First-principles data

PET-OMat-S (machine-learned potential) gives monoclinic PtLiAgH2 (space group #15) (remark: doubtful: the cell and its end members may not have kept one structure) an E_mix (ref. PtAg2H2 and PtLi2H2, both Immm) of -1.674 meV/atom.